First-principles data

At the r²SCAN + spin-orbit coupling level, MnF4 in I4_1md shows an anisotropy constant K of 0.22 MJ/m³, an E_MCA of 0.078 meV per magnetic atom, a μ₀H_a of 0.89 T, a hardness parameter κ of 0.85, an upper bound on (BH)_max of 75 kJ/m³ and a spin magnetisation of 0.61 T.
At the r²SCAN+D3(BJ) level, NbPt3S8 in P-3m1 (ε_biax = +3.6% in the (0001) plane, all other strains zero) shows a mean NN distance of 2.439 Å, a smallest first-neighbour distance of platinum of 2.408 Å and a longest Pt bond length in the first coordination shell of 2.411 Å.
According to DFT (r2SCAN), ScMn3Rh4 in Im-3m has a principal component of the electric field gradient at the scandium site of 0.00 ×10²¹ V/m², a principal component of the electric field gradient at the manganese site of 0.65 ×10²¹ V/m², a quadrupole asymmetry parameter for manganese of 0.00, a Mn quadrupolar coupling magnitude of 5.16 MHz, a highest pure quadrupole resonance frequency of manganese of 1.55 MHz and a principal component of the electric field gradient at the rhodium site of 5.16 ×10²¹ V/m².
At the hybrid DFT (HSE06) level, ordered AlAs0.8Sb0.2 in I-4 shows a formation enthalpy of -0.55 eV/atom.
According to r²SCAN+U, MgMn2(PO4)2 in C2 has a Nv at room temperature of 1.4e+20 cm⁻³, an energy separation to the next valence band of the same spin of 1.20 eV and a depth of the opposite-spin valence-band top below the VBM of 0.61 eV.
At the r²SCAN+rVV10 level, the face-centered cubic Ag(111)/rhombohedral RbSmO2(10-14) interface (remark: this method failed a lab check: work of separation) shows a work of separation (WoS) of 0.660 J/m^2.
At the DFT (r2SCAN) level, Al in place of Ge at the interface of GaAs on Ge(110) (1.46×10¹⁴ per cm²) shows an energy of segregation from the germanium interior to the interface of -0.21 eV.
At the DFT (r2SCAN) level, ordered Ba0.5Ca0.5Zn in Pmc2_1 shows a V/N of 32.2 Å^3/atom.